Compound; Symmetry; Functional; b-axis electron effective mass [m₀]; Electron effective mass along the a axis [m₀]
U2O2Cl5; Cmmm, No. 65; r2SCAN+U; 1.5; 3.7